Computed values

Formula	Space group	Theory	Result
YNb₂O₅N	P2₁/c, no. 14	r²SCAN	volume of the conventional unit cell 441.7 Å³; number of formula units Z 4
NaFePt2O6	P21/m	r²SCAN+U	volume of the conventional unit cell 228.2 Å³; number of formula units Z 2
AgCu₃S₂	P2₁, no. 4	r²SCAN	volume of the conventional unit cell 219.4 Å³; number of formula units Z 2
BiSeI	Pnma, no. 62	CHGNet 0.3.0+D3(BJ) (machine-learned potential)	volume of the conventional unit cell 366.0 Å³; number of formula units Z 4
Er₃GaO	Pm3̄m, no. 221	r²SCAN	volume of the conventional unit cell 101.4 Å³; number of atoms in the cell 5; volume per atom 20.27 Å³
ZnGa₂Se₂Te₂	C2, no. 5	PBE	volume of the conventional unit cell 405.1 Å³; number of formula units Z 2
CaZn2Sb2	P-3m1	r²SCAN	volume of the conventional unit cell (Z = 1) 127.8 Å³
chalcopyrite CuGaS₂	-	PET-MAD-S 1.6+D3(BJ) (machine-learned potential)	volume of the conventional unit cell 293.2 Å³; number of formula units Z 4; volume per atom 18.33 Å³